formula  space group  method  remark  result
BiHf₂Ir₂Sb  P4̄m2  optB88-vdW  -  cell volume 132.6 Å³; number of formula units Z 1
ScB3  P6/mmm  r²SCAN  -  cell volume V (Z = 2) 87.28 Å³; volume per atom 10.91 Å³
Ni₂Pd₂W  C2/m  r²SCAN  -  conventional cell volume (Z = 2) 132.3 Å³
Ba2Se3S  P1  mBEEF  -  cell volume 201.3 Å³; number of atoms in the cell 6
Re2TeSe3  P-1  optB86b-vdW  -  unit cell volume 266.8 Å³; number of formula units Z 2
O₅TaV  P2₁/m  r²SCAN  -  cell volume (14 atoms) 180.7 Å³
Hg₃SSe₂TeZn  Cm  Stillinger-Weber (force field)  -  unit-cell volume 436.4 Å³; number of formula units Z 2
C₂HfSi  P6₃mc  MACE-MPA-0 (machine-learned potential)  doubtful: it relaxed to a cell whose proportions differ from the given one's by over 8%  unit-cell volume 104.4 Å³; number of formula units Z 2
Ag₂In₂Sn₃  I4/mmm  r²SCAN  -  unit cell volume 331.4 Å³; number of formula units Z 2
calcium carbonate (CaCO₃)  C2/c  r²SCAN  -  cell volume (Z = 12) 664.8 Å³; volume per atom 11.08 Å³
CoCr  Pnma  SOGGA11  -  unit cell volume (Z = 4) 91.40 Å³; volume per atom 11.42 Å³
ZrTiTa2Mo6  Amm2  r²SCAN  -  volume of the unit cell 333.0 Å³; number of atoms in the cell 20
Fe₅Na₃O₉  C2/c  r2SCAN+U+rVV10  -  conventional cell volume (Z = 4) 849.3 Å³
Mo₃NbPd₈  C2/m  HSE06  -  cell volume 355.8 Å³; number of atoms in the cell 24; volume per atom 14.83 Å³
AuGaTe₂  C2/m  PBE  -  unit cell volume 199.8 Å³; number of formula units Z 2; volume per atom 24.97 Å³
β-trigermanium tetranitride  P6₃/m  PBEsol  -  volume of the unit cell 173.5 Å³; number of formula units Z 2; volume per atom 12.39 Å³
Co₂FeGa  Cmcm  revTPSS  -  unit cell volume 179.0 Å³; number of formula units Z 4; volume per atom 11.19 Å³
LaRu2P2  I4/mmm  LAK  -  unit cell volume (10 atoms) 183.9 Å³
VRu3Si  Cmcm  r²SCAN  -  volume of the unit cell 261.4 Å³; number of atoms in the cell 20
NbPt3  Fmmm  HSE06  -  unit-cell volume (Z = 4) 247.3 Å³; volume per atom 15.46 Å³
InSbTe₃  Cc  MACE-MPA-0 (machine-learned potential)  -  unit cell volume 774.1 Å³; number of formula units Z 4; volume per atom 38.71 Å³
Pd7Ga3  C2/m  PET-OMAD-S (machine-learned potential)  -  cell volume 287.1 Å³; number of atoms in the cell 20
MoN₆Ta₅  P6̄m2  PET-OMat-S (machine-learned potential)  -  volume of the conventional unit cell (Z = 1) 129.9 Å³
AuGeMgSiSr  C222₁  HSE06  -  unit-cell volume (20 atoms) 422.4 Å³
BaAg2Ge2  Fmmm  PET-MAD-S 1.6 (machine-learned potential)  -  unit cell volume (Z = 4) 456.7 Å³
MoNiRu₂  P4/mmm  PBEsol  -  conventional cell volume (Z = 1) 52.19 Å³
K2SO4  Pnma  r2SCAN0  -  conventional cell volume 424.8 Å³; number of formula units Z 4; volume per atom 15.17 Å³
CaNb2O6  C2/m  r²SCAN  -  unit cell volume (18 atoms) 248.0 Å³
beta-germanium(II) telluride  -  PBEsol  -  volume of the conventional unit cell (Z = 4) 215.1 Å³; volume per atom 26.89 Å³
NaYZn₁₇  R3m  r²SCAN  -  unit cell volume (hexagonal axes) 885.8 Å³; number of atoms in the cell 57
Br₆KLuRb₂  Pc  r2SCAN+rVV10  -  cell volume 723.0 Å³; number of atoms in the cell 20
C₁₄H₄Te₁₂  P1̄  r2SCAN+D3(BJ)  -  volume of the conventional unit cell 626.0 Å³; number of atoms in the cell 30; volume per atom 20.87 Å³